According to r2SCAN, for the best-conducting or the mean polarisation, Rh2HfLi in Fm-3m has an interband onset energy (interband ε₂ = 1, best-conducting or average polarisation) of 0.37 eV. According to r2SCAN+rVV10, for the best-conducting or the mean polarisation, YRbI3 in P6_3/m has an interband onset energy (interband ε₂ = 1, best-conducting or average polarisation) of 0.52 eV and a first plasmon energy E_p (best-conducting or mean polarisation) of 1.65 eV. According to r2SCAN, for the best-conducting or the mean polarisation, Li2H in R-3m has an interband onset energy (interband ε₂ = 1, best-conducting or average polarisation) of 3.03 eV and a first plasmon energy E_p (best-conducting or mean polarisation) of 2.67 eV. At the r2SCAN+rVV10, for the best-conducting or the mean polarisation level, Au3K2BH4 in P3 shows an interband onset energy (interband ε₂ = 1, best-conducting or average polarisation) of 1.64 eV and a first plasmon energy E_p (best-conducting or mean polarisation) of 3.99 eV. According to r2SCAN+rVV10, for the best-conducting or the mean polarisation, PdRb2H3 in Immm has an interband onset energy (interband ε₂ = 1, best-conducting or average polarisation) of 0.85 eV and a first plasmon energy E_p (best-conducting or mean polarisation) of 3.51 eV. According to r2SCAN, for the best-conducting or the mean polarisation, WTaTe4 in P-6m2 has an interband onset energy (interband ε₂ = 1, best-conducting or average polarisation) of 0.58 eV and a first plasmon energy E_p (best-conducting or mean polarisation) of 19.32 eV. At the r2SCAN, for the best-conducting or the mean polarisation level, RhCaLi2 in Fm-3m shows an interband onset energy (interband ε₂ = 1, best-conducting or average polarisation) of 0.42 eV. At the r2SCAN, for the best-conducting or the mean polarisation level, CaAlSi3 in P3m1 shows an interband onset energy (interband ε₂ = 1, best-conducting or average polarisation) of 0.53 eV. According to r2SCAN, for the best-conducting or the mean polarisation, Li3H2 in P63/mmc has an interband onset energy (interband ε₂ = 1, best-conducting or average polarisation) of 2.18 eV and a first plasmon energy E_p (best-conducting or mean polarisation) of 2.01 eV.